Computed values

[r2SCAN] HgSi6O12 (space group Cmc2_1): unit-cell volume = 1224 Å³, number of atoms in the cell = 76
[r2SCAN] RaGe3 (space group P6_3/mmc): conventional cell volume (8 atoms) = 221.7 Å³
[r2SCAN] Gd3BS6 (space group Cmc2_1): cell volume V (Z = 4) = 884.4 Å³
[HSEsol] W2CoRuCu3Ni (space group C2/m) (remark: doubtful): unit cell volume = 200.8 Å³, number of formula units Z = 2
[HSE06] Hg3MnS4 (space group R3m): volume of the conventional unit cell (hexagonal axes) = 601.2 Å³, number of formula units Z = 3
[r2SCAN+rVV10] SrPd3H (space group Pm-3m): cell volume (Z = 1) = 74.45 Å³, volume per atom = 14.89 Å³
[HSE06] HfVAg (space group P4/nmm): volume of the unit cell = 104.3 Å³, number of formula units Z = 2, volume per atom = 17.38 Å³
[PBEsol] Ba3Au2Zn2As4 (space group C2/m): unit-cell volume = 558.8 Å³, number of formula units Z = 2
[r2SCAN] CrCm2O6 (space group C2/c): volume of the conventional unit cell = 473.4 Å³, number of atoms in the cell = 36
[PET-OMat-S (machine-learned potential)] Ta4Nb2CN5 (space group Pm): cell volume = 140.4 Å³, number of formula units Z = 1, volume per atom = 11.70 Å³
[r2SCAN+rVV10] GaAsO3 (space group P-1): unit-cell volume (10 atoms) = 150.5 Å³
[PBEsol] MnAu5 (space group Cmmm): cell volume = 199.1 Å³, number of atoms in the cell = 12
[r2SCAN+rVV10] Sr9Bi3N2 (space group P-3m1): conventional cell volume (14 atoms) = 437.5 Å³
[rVV10] Hf4VS8Se2 (space group Cm): unit-cell volume (Z = 2) = 675.2 Å³, volume per atom = 22.51 Å³
[r2SCAN] ThPd3 (space group Pm-3m): conventional cell volume = 74.08 Å³, number of atoms in the cell = 4
[r2SCAN] Ca3Cu3(AsO4)4 (space group C2): unit cell volume = 702.5 Å³, number of atoms in the cell = 52
[SOGGA] PrAgO3 (space group R-3c) (remark: doubtful: the cells may be in different spin or electronic states, so their differences needn't come from the stated change): conventional cell volume (hexagonal axes, Z = 6) = 397.5 Å³
[PBEsol] Ti2FeIr2CuGa2 (space group P-4m2): unit cell volume (8 atoms) = 107.2 Å³
[PBE] GaAlPSb (space group P3m1): cell volume V (4 atoms) = 102.2 Å³
[PBEsol] ordered Sc0.375Al0.625N (space group Pm): cell volume V (16 atoms) = 187.1 Å³, volume per atom = 11.70 Å³
[r2SCAN] LaIrPN (space group P4/nmm): unit cell volume = 127.1 Å³, number of formula units Z = 2, volume per atom = 15.89 Å³
[LDA] CsCl-type NiTi: unit cell volume = 25.33 Å³, number of atoms in the cell = 2, volume per atom = 12.67 Å³
[rev-vdW-DF2] SnPbScI7 (space group Cm): unit cell volume = 793.6 Å³, number of formula units Z = 2, volume per atom = 39.68 Å³
[r2SCAN] CaFe3Tc4O12 (space group Im-3): unit cell volume (Z = 2) = 434.0 Å³, volume per atom = 10.85 Å³